First-principles data

Ca3Au2Ge (Cmmm) by r2SCAN => unit cell volume (Z = 4) 564.7 Å³
BaCl2 (Pnma) by PET-OMAD-S (machine-learned potential) => cell volume V 340.9 Å³, number of formula units Z 4
NaBe4P3 (R-3m) by r2SCAN => unit cell volume (hexagonal axes) 344.8 Å³, number of atoms in the cell 24, volume per atom 14.37 Å³
CdSiN2 (R3m) by PBE => volume of the unit cell (hexagonal axes) 149.9 Å³, number of formula units Z 3
V3BiSb (R-3m) by r2SCAN => unit cell volume (hexagonal axes) 548.0 Å³, number of atoms in the cell 30
SnGeSi6 (Pm) by r2SCAN50+SOC => unit cell volume 172.1 Å³, number of formula units Z 1
Li8SiGeO8 (Amm2) by rigid-ion Morse (force field) => cell volume 342.8 Å³, number of formula units Z 2, volume per atom 9.521 Å³
ZnHgSe2 (Cm) by Stillinger-Weber (force field) => volume of the conventional unit cell 404.9 Å³, number of formula units Z 4